Task: estimate the DFT (r2SCAN) result for Ga2In2Ge (P4/mbm).
Answer: E_above_hull 168 meV/atom, cohesive energy 2.70 eV atom⁻¹, DOS(EF) 0.37 per eV per atom, bare electronic specific heat coefficient γ 4.35 mJ/(mol K²) and calculated density 6.54 g/cm^3

Task: estimate the DFT (r2SCAN) result for La2AgZn16 (R3m).
Answer: E_above_hull 1 meV/atom, cohesive energy 2.09 eV atom⁻¹, DOS(EF) 0.30 per eV per atom, bare electronic specific heat coefficient γ 13.5 mJ/(mol K²) and calculated density 7.60 g/cm^3

Task: estimate the DFT (r2SCAN) result for Pd8AgAl2 (Immm).
Answer: E_above_hull 47 meV/atom, cohesive energy 4.34 eV atom⁻¹, DOS(EF) 0.42 per eV per atom, bare electronic specific heat coefficient γ 10.8 mJ/(mol K²) and calculated density 10.07 g/cm^3

Q: What does DFT (r2SCAN) give for MgScB4 (P6/mmm)?
A: The E_above_hull is 6 meV/atom, the cohesive energy is 5.62 eV atom⁻¹, the DOS(EF) is 0.15 per eV per atom, the bare electronic specific heat coefficient γ is 2.16 mJ/(mol K²) and the calculated density is 3.17 g/cm^3.

Task: estimate the DFT (r2SCAN) result for U3HfZr2N6 (C2/m).
Answer: E_above_hull 1 meV/atom, cohesive energy 7.03 eV atom⁻¹, DOS(EF) 0.36 per eV per atom, bare electronic specific heat coefficient γ 10.2 mJ/(mol K²), calculated density 12.09 g/cm^3 and SOC-corrected formation energy -1.796 eV atom⁻¹

Task: estimate the DFT (r2SCAN) result for Al4Au4La3 (Immm).
Answer: E_above_hull 9 meV/atom, cohesive energy 4.44 eV atom⁻¹, DOS(EF) 0.64 per eV per atom, bare electronic specific heat coefficient γ 16.5 mJ/(mol K²), calculated density 8.61 g/cm^3 and SOC-corrected formation energy -0.849 eV atom⁻¹

Task: estimate the DFT (r2SCAN) result for AlCuNi2 (P4/mmm).
Answer: E_above_hull 0.0 meV/atom, cohesive energy 4.59 eV atom⁻¹, DOS(EF) 0.23 per eV per atom, bare electronic specific heat coefficient γ 2.20 mJ/(mol K²) and calculated density 7.71 g/cm^3

Task: estimate the DFT (r2SCAN) result for TaTiCAs (P-3m1).
Answer: E_above_hull 25 meV/atom, cohesive energy 6.66 eV atom⁻¹, DOS(EF) 0.18 per eV per atom, bare electronic specific heat coefficient γ 1.72 mJ/(mol K²), calculated density 9.54 g/cm^3 and SOC-corrected formation energy -0.876 eV atom⁻¹